Simulation summary

BaSrZr2Se6 in P-6m2 was studied in PBE, where its unit-cell volume equals 283.8 Å³ and its number of formula units Z equals 1.

NiCu3 in R-3m was studied in PBEsol, where its unit-cell volume (hexagonal axes, 12 atoms) equals 132.5 Å³ and its volume per atom equals 11.05 Å³.

Within r²SCAN, SrGaSn in P3m1 is found to have a unit-cell volume (3 atoms) of 86.49 Å³.

Within PET-OMAD-S (machine-learned potential), CdZn2STeSe in C2 is found to have a unit-cell volume (24 atoms) of 596.6 Å³.

Within r²SCAN, BaMgRhAl2 in P4/mmm is found to have a unit-cell volume (Z = 1) of 118.0 Å³ and a volume per atom of 23.59 Å³.

Within LDA, MnCoPd3Ni3 in P-4m2 (remark: not the ground state) is found to have a unit-cell volume of 95.14 Å³, a number of formula units Z of 1 and a volume per atom of 11.89 Å³.

Within r²SCAN+rVV10, RbVF3 in P63/mmc is found to have a unit-cell volume (Z = 4) of 297.4 Å³ and a volume per atom of 14.87 Å³.

HfPb2O6 in P-31m was studied in MACE-MPA-0+D3(BJ) (machine-learned potential), where its unit-cell volume equals 121.2 Å³ and its number of atoms in the cell equals 9.

chalcopyrite Ga2AsP in I-42d was studied in r²SCAN, where its unit-cell volume equals 343.0 Å³ and its number of atoms in the cell equals 16.

Within SOGGA, Cu2GeS3 in Imm2 is found to have a unit-cell volume (Z = 2) of 212.7 Å³.

Within r²SCAN, Sr2NiIrZn6 in R-3m is found to have a unit-cell volume (hexagonal axes) of 606.3 Å³ and a number of formula units Z of 3.

Within r²SCAN, AcNiZn2 in Pnma is found to have a unit-cell volume of 331.5 Å³ and a number of formula units Z of 4.

NaAg2TaTe4 in P-42m was studied in r²SCAN, where its unit-cell volume equals 314.0 Å³ and its number of atoms in the cell equals 8.

Within r²SCAN+rVV10, SeO in P1 is found to have a unit-cell volume (Z = 36) of 1258 Å³.

Au4HfS4 in I-42m was studied in MACE-MPA-0 (machine-learned potential), where its unit-cell volume (Z = 2) equals 413.4 Å³ and its volume per atom equals 22.96 Å³.

Within MS0, Ca2NF in I41/amd is found to have a unit-cell volume (16 atoms) of 250.8 Å³.

Within PET-OMat-S (machine-learned potential), CuAu-ordered InAlAs2 in P-4m2 is found to have a unit-cell volume of 105.5 Å³ and a number of formula units Z of 1.

Al3NPAs in Imm2 was studied in PBEsol, where its unit-cell volume (12 atoms) equals 204.6 Å³.

RbCrTe2O8 in P-3 was studied in PBEsol, where its unit-cell volume equals 202.1 Å³ and its number of atoms in the cell equals 12.

Within r²SCAN, Sn2GeSi in R3m is found to have a unit-cell volume (hexagonal axes) of 337.2 Å³ and a number of formula units Z of 3.

Al7As4Sb3 in R3m was studied in SevenNet-0 (machine-learned potential), where its unit-cell volume (hexagonal axes) equals 1100 Å³ and its number of formula units Z equals 3.

RbSnAs in P63mc was studied in r²SCAN+rVV10, where its unit-cell volume (6 atoms) equals 197.8 Å³ and its volume per atom equals 32.97 Å³.

Ca4YZn5 in P4/mmm was studied in r²SCAN, where its unit-cell volume equals 240.3 Å³ and its number of atoms in the cell equals 10.

CaPdIn2 in Cmcm was studied in PBE, where its unit-cell volume equals 374.1 Å³, its number of atoms in the cell equals 16 and its volume per atom equals 23.38 Å³.

KPbIO6 in P312 was studied in r²SCAN, where its unit-cell volume equals 150.9 Å³, its number of atoms in the cell equals 9 and its volume per atom equals 16.77 Å³.

Nb2Pt2S4TeSe3 in P1 was studied in r²SCAN+D3(BJ), where its unit-cell volume (12 atoms) equals 253.1 Å³.

Within r²SCAN, Ta2NbW2Re4 in I4/mmm is found to have a unit-cell volume (Z = 2) of 287.8 Å³.

Sn2BiScSe2S3 in Cm was studied in PBEsol, where its unit-cell volume (Z = 2) equals 459.3 Å³ and its volume per atom equals 25.52 Å³.

Within PBE, RuVO3 in R3c is found to have a unit-cell volume (hexagonal axes, Z = 6) of 303.8 Å³.

CaPdO3 in Cmcm was studied in r²SCAN, where its unit-cell volume (Z = 4) equals 224.2 Å³.

Within r²SCAN+U, TiVO4 in P2/c is found to have a unit-cell volume of 120.4 Å³, a number of atoms in the cell of 12 and a volume per atom of 10.03 Å³.

Within optPBE-vdW, AgYZn4 in P6/mmm is found to have a unit-cell volume (Z = 1) of 109.4 Å³ and a volume per atom of 18.24 Å³.